First-principles data

r²SCAN run on Au2VNb (P4/mmm), -0.75% biaxial strain parallel to (110) finished: lowest optical-branch frequency at the BZ center (negative for an imaginary mode) = 77.53 cm-1
GGA-PBEsol run on LaAuO2 (R-3m), at 4 GPa finished: lowest optical-branch frequency at the BZ center (negative for an imaginary mode) = 83.44 cm-1, mean electronic dielectric constant ε_∞ = 5.377, directionally averaged long-wavelength refractive index = 2.319, extraordinary minus ordinary refractive index = -0.058
GGA-PBEsol run on Al7PSb6 (I-4m2) finished: lowest optical-branch frequency at the BZ center (negative for an imaginary mode) = 41.58 cm-1
r²SCAN run on VAg2PO6 (C2/m), at 8 GPa finished: lowest optical-branch frequency at the BZ center (negative for an imaginary mode) = 23.02 cm-1, mean electronic dielectric constant ε_∞ = 4.982, directionally averaged long-wavelength refractive index = 2.232
r²SCAN run on Al3NPAs (P3m1), uniaxially strained by +2% along [1-100], zero transverse strain finished: lowest optical-branch frequency at the BZ center (negative for an imaginary mode) = 53.04 cm-1
HSE06+D3 run on SiBr2Cl (C2/m) finished: lowest optical-branch frequency at the BZ center (negative for an imaginary mode) = 16.25 cm-1
rVV10 run on ordered TlGaS1.5Te0.5 (P3m1), at 2 GPa finished: lowest optical-branch frequency at the BZ center (negative for an imaginary mode) = 20.76 cm-1
MACE-MPA-0 (machine-learned potential) run on Al7N2P4As (R3m) finished: lowest optical-branch frequency at the BZ center (negative for an imaginary mode) = 46.81 cm-1
SevenNet-l3i5+D3(BJ) (machine-learned potential) run on CdGa2SiO6 (P-3m1) finished: lowest optical-branch frequency at the BZ center (negative for an imaginary mode) = 32.91 cm-1
GGA-PBEsol run on BaHBrCl (Pm), +0.5% biaxial strain in the (001) plane finished: lowest optical-branch frequency at the BZ center (negative for an imaginary mode) = 45.13 cm-1, mean electronic dielectric constant ε_∞ = 3.314, directionally averaged long-wavelength refractive index = 1.820
GGA-PBEsol run on rutile tin dioxide, -3% strain applied along the [001] axis finished: lowest optical-branch frequency at the BZ center (negative for an imaginary mode) = 94.13 cm-1
HSE run on InLiCs2F6 (P-3m1), +0.75% shear deformation between [11-20] and [0001] finished: lowest optical-branch frequency at the BZ center (negative for an imaginary mode) = 38.90 cm-1
PET-OMAD-S (machine-learned potential) run on Bi3Sb2Te2 (C2/m) finished: lowest optical-branch frequency at the BZ center (negative for an imaginary mode) = 27.96 cm-1
GGA-PBEsol run on Pd3Nb2 (Immm), +3% strain applied along the [010] axis finished: lowest optical-branch frequency at the BZ center (negative for an imaginary mode) = 81.05 cm-1
GGA-PBEsol run on ZrYF6 (Fm-3m), uniaxially strained by +1.5% along [110], zero transverse strain finished: lowest optical-branch frequency at the BZ center (negative for an imaginary mode) = 69.01 cm-1
GGA-PBEsol run on Ca2Rh3Cd (R-3m) finished: lowest optical-branch frequency at the BZ center (negative for an imaginary mode) = 67.67 cm-1
GGA-PBEsol run on Sb3Al2N5 (I-4m2) finished: lowest optical-branch frequency at the BZ center (negative for an imaginary mode) = -35.46 cm-1
GGA-PBEsol run on ordered K2Sn0.5Ge0.5SeTe (Pm) finished: lowest optical-branch frequency at the BZ center (negative for an imaginary mode) = 40.59 cm-1, mean electronic dielectric constant ε_∞ = 6.836, directionally averaged long-wavelength refractive index = 2.615
r²SCAN run on SnPbAg2Cl6 (R3) finished: lowest optical-branch frequency at the BZ center (negative for an imaginary mode) = 35.94 cm-1, mean electronic dielectric constant ε_∞ = 4.026, directionally averaged long-wavelength refractive index = 2.006, extraordinary minus ordinary refractive index = -0.056
HSE run on CuFe3 (P6_3/mmc) finished: lowest optical-branch frequency at the BZ center (negative for an imaginary mode) = 76.16 cm-1
r²SCAN run on AlGa5P2As4 (R3), uniaxially strained by +3.6% along [1-100], zero transverse strain finished: lowest optical-branch frequency at the BZ center (negative for an imaginary mode) = 68.89 cm-1
r²SCAN run on Sn2F3Cl (Cmcm) finished: lowest optical-branch frequency at the BZ center (negative for an imaginary mode) = -58.76 cm-1, mean electronic dielectric constant ε_∞ = 3.596, directionally averaged long-wavelength refractive index = 1.896
GGA-PBEsol run on ZnAu2Cu (I-4m2) finished: lowest optical-branch frequency at the BZ center (negative for an imaginary mode) = 88.36 cm-1, ρ_ab (phonon-limited, 300 K) = 6.641 micro-ohm cm, ρ_c (phonon-limited, 300 K) = 5.656 micro-ohm cm, λ = 0.338, electronic mean free path at T = 300 K = 14.01 nm
GGA-PBEsol run on Al3PAsSb (P3m1) finished: lowest optical-branch frequency at the BZ center (negative for an imaginary mode) = 37.15 cm-1
rVV10 run on GaClBr2 (P1), on the lattice of InClBr2 finished: lowest optical-branch frequency at the BZ center (negative for an imaginary mode) = 50.35 cm-1
PET-OMAD-S+D3(BJ) (machine-learned potential) run on reidite (zirconium silicate) (I4_1/a), +0.8% biaxial strain parallel to (001) finished: lowest optical-branch frequency at the BZ center (negative for an imaginary mode) = 196.8 cm-1
GGA-PBEsol run on AlCoIrHf (F-43m) finished: lowest optical-branch frequency at the BZ center (negative for an imaginary mode) = 166.7 cm-1
GGA-PBEsol run on CuAlS2 (P-4m2), at 6 GPa finished: lowest optical-branch frequency at the BZ center (negative for an imaginary mode) = 87.59 cm-1, lattice thermal conductivity at 300 K, averaged over x, y and z = 10.58 W m⁻¹ K⁻¹, κ_lat ⊥ c at 300 K = 11.35 W m⁻¹ K⁻¹, lattice thermal conductivity in the c direction at 300 K = 9.033 W m⁻¹ K⁻¹, Tr(κ_L)/3 at 300 K with zero isotopic mass variance = 10.70 W m⁻¹ K⁻¹
PET-MAD-S 1.6+D3(BJ) (machine-learned potential) run on AgYSr2F8 (I4/mmm) finished: lowest optical-branch frequency at the BZ center (negative for an imaginary mode) = 87.06 cm-1
MACE-MPA-0 (machine-learned potential) run on Ta2MgS6 (Imm2) finished: lowest optical-branch frequency at the BZ center (negative for an imaginary mode) = -46.94 cm-1
r²SCAN run on germanium disulfide (Pna2_1) finished: lowest optical-branch frequency at the BZ center (negative for an imaginary mode) = 69.53 cm-1, mean electronic dielectric constant ε_∞ = 5.467, directionally averaged long-wavelength refractive index = 2.338 [measured: GeS2 (amorphous): refractive index 2.2 (at 589 nm)]
GGA-PBEsol run on NaF2 (C2/m) finished: lowest optical-branch frequency at the BZ center (negative for an imaginary mode) = 113.0 cm-1, mean electronic dielectric constant ε_∞ = 4.218, directionally averaged long-wavelength refractive index = 2.054